{"compound": "PtNiSi4", "space_group": "R-3m", "method": "TPSS", "formation energy from the elements [eV per atom]": -0.32}
{"compound": "CI₃F₃Si", "space_group": "C2/m", "method": "rVV10", "formation energy from the elements [eV per atom]": -1.16}